CsV2P5O16 (Pc, No. 7) was studied in r2SCAN+U, where its energy above hull equals 0.0 meV/atom and its density equals 3.14 g/cm³.